Computed values

| Formula | Space group | System | Method | Remark | Result | observed |
|---|---|---|---|---|---|---|
| orthorhombic manganese monophosphide | - | - | DFT (r2SCAN) | - | E_AFM − EFM at the same geometry -44.1 meV per magnetic atom; shift in FM stabilisation energy relative to antiparallel order for each 1% of volume expansion -6.20 meV per magnetic atom; excess volume ΔV/V of the FM configuration over the antiparallel configuration -3.30 %; ratio of magnetic moment magnitudes, parallel to antiparallel spin order 0.84 | - |
| trigonal NiBeSi | P-3m1, No. 164 | - | DFT (PBEsol) | - | crystal density 5.21 g/cc; DOS(EF) 0.38 per eV per atom | - |
| rhombohedral germanium(II) telluride | - | biaxially strained by -1.6% in the (0001) plane | DFT (r2SCAN) | - | a-axis length 4.120 Å; unit-cell edge length c 11.24 Å; crystal density 6.038 g/cc; ⟨dNN⟩ 2.793 Å; shortest Ge–neighbor distance in the first coordination shell 2.793 Å; d_max from Ge to its first coordination shell 3.297 Å | unstrained GeTe (R3m): density 6.14 g/cm³; unstrained GeTe (rhombohedral, R3m): a = 4.17, c = 10.66 Å |
| D019 YAl3 | P63/mmc | - | DFT (r2SCAN) | - | r2SCAN electron-phonon resistivity at 300 K in the lowest-resistivity direction 9.52 μΩ-cm; resistivity anisotropy ρ_max/ρ_min (r2SCAN) 2.44; Ziman resistivity ρe-ph at T = 77 K (r²SCAN) 1.76 μΩ-cm; r2SCAN relative temperature coefficient of the electron-phonon resistivity, d(ln ρ)/dT, at 300 K 0.391 % per K; r2SCAN Drude scattering time τ at 300 K 15.7 fs; plasma energy ħω_p (r2SCAN) 4.45 eV | - |
| Fe2CoRh | Fm-3m | - | DFT (PBE) | - | crystal density 8.99 g/cc; energy relative to competing phases 43 meV atom⁻¹; cohesive energy (E_coh) 5.16 eV atom⁻¹; DOS(EF) 0.96 per eV per atom | - |
| montroseite vanadium(III) oxide hydroxide | - | - | DFT (r2SCAN) | - | crystal density 3.99 g/cc; energy relative to competing phases -15 meV atom⁻¹; cohesive energy (E_coh) 5.24 eV atom⁻¹; DOS(EF) 0.07 per eV per atom | density 4 g/cm³ (montroseite) |
| cubic ZnTa4Te4S4 | F-43m, No. 216 | spin-restricted | DFT (PBE) | - | crystal density 7.27 g/cc; cohesive energy (E_coh) 4.99 eV atom⁻¹ | - |
| orthorhombic In2GaAlAs4 | Pmm2, No. 25 | biaxially strained by -1.6% in the (100) plane | DFT (PBEsol) | doubtful: the gap is so narrow that the bands may be inverted | mh* (harmonic average over directions) 0.061 mₑ | - |